HgBaO$_2$ (space group R$\bar{3}$m); r2SCAN; mean Bader atomic volume of barium: 26.0 Å³; mean Bader atomic volume of mercury: 33.1 Å³; mean Bader atomic volume of oxygen: 18.1 Å³
La$_2$SeS$_2$ (space group Immm); r2SCAN + spin-orbit coupling; band gap E$_g$ including spin-orbit coupling (r2SCAN): 2.50 eV